1. Rb3KU2Te6 (C2/m, #12): r2SCAN+rVV10 shifted to the HSE06 gap n(0) 2.35, high-frequency relative permittivity 5.52, RI at 589 nm 2.63, Δn (long-wavelength limit) 0.231, birefringence Δn at 589 nm 0.398, lowest photon energy with direct absorption coefficient α_dir ≥ 1 μm⁻¹ 2.04 eV
2. LaAl3O6 (C2/c, #15): r2SCAN shifted to the HSE06 gap n(0) 1.72, high-frequency relative permittivity 2.95, RI at 589 nm 1.74, Δn (long-wavelength limit) 0.065, birefringence Δn at 589 nm 0.066, ν_d 53
3. Ag2InBSe4 (I-4, #82): r2SCAN shifted to the HSE06 gap n(0) 2.75, high-frequency relative permittivity 7.59, RI at 589 nm 3.12, Δn (long-wavelength limit) 0.025, birefringence Δn at 589 nm 0.054, lowest photon energy with direct absorption coefficient α_dir ≥ 1 μm⁻¹ 1.74 eV
4. W3MoSe4S4 (P-6m2, #187): r2SCAN+rVV10 shifted to the HSE06 gap n(0) 3.45, high-frequency relative permittivity 11.9, RI at 589 nm 4.35, Δn (long-wavelength limit) 0.722, birefringence Δn at 589 nm 1.624, lowest photon energy with direct absorption coefficient α_dir ≥ 1 μm⁻¹ 1.99 eV
5. Cs2TlMoCl6 (Fm-3m, #225): r2SCAN+U+rVV10 shifted to the HSE06 gap n(0) 1.90, high-frequency relative permittivity 3.61, RI at 589 nm 1.98, ν_d 15, lowest photon energy with direct absorption coefficient α_dir ≥ 1 μm⁻¹ 3.71 eV, calculated E_onset − E_g 0.03 eV
6. Y3AlTe6 (Cmc2_1, #36): r2SCAN+rVV10 shifted to the HSE06 gap n(0) 2.89, high-frequency relative permittivity 8.35, RI at 589 nm 3.44, Δn (long-wavelength limit) 0.082, birefringence Δn at 589 nm 0.099, lowest photon energy with direct absorption coefficient α_dir ≥ 1 μm⁻¹ 1.95 eV
7. CdCON2H4Cl2 (P-1, #2): r2SCAN+rVV10 shifted to the HSE06 gap n(0) 1.71, high-frequency relative permittivity 2.93, RI at 589 nm 1.74, Δn (long-wavelength limit) 0.109, birefringence Δn at 589 nm 0.114, ν_d 45
8. BaZnCo2F8 (P-1, #2): r2SCAN+U shifted to the HSE06 gap n(0) 1.52, high-frequency relative permittivity 2.32, RI at 589 nm 1.53, Δn (long-wavelength limit) 0.036, birefringence Δn at 589 nm 0.038, ν_d 65
9. KAuPaTe3 (Cmcm, #63): r2SCAN+rVV10 shifted to the HSE06 gap n(0) 2.75, high-frequency relative permittivity 7.56, RI at 589 nm 3.01, Δn (long-wavelength limit) 0.245, birefringence Δn at 589 nm 0.262, lowest photon energy with direct absorption coefficient α_dir ≥ 1 μm⁻¹ 1.75 eV
10. BaAgAuF6 (C2): r2SCAN shifted to the HSE06 gap n(0) 1.88, high-frequency relative permittivity 3.55, RI at 589 nm 2.57, Δn (long-wavelength limit) 0.489, birefringence Δn at 589 nm 1.846, lowest photon energy with direct absorption coefficient α_dir ≥ 1 μm⁻¹ 2.01 eV
11. CsP7 (Pbcm, #57): r2SCAN+rVV10 shifted to the HSE06 gap n(0) 2.60, high-frequency relative permittivity 6.78, RI at 589 nm 2.83, Δn (long-wavelength limit) 0.189, birefringence Δn at 589 nm 0.306, lowest photon energy with direct absorption coefficient α_dir ≥ 1 μm⁻¹ 2.69 eV
12. NaCuSnS3 (P2_1/m, #11): r2SCAN shifted to the HSE06 gap n(0) 2.76, high-frequency relative permittivity 7.63, RI at 589 nm 3.12, Δn (long-wavelength limit) 0.740, birefringence Δn at 589 nm 1.579, lowest photon energy with direct absorption coefficient α_dir ≥ 1 μm⁻¹ 0.88 eV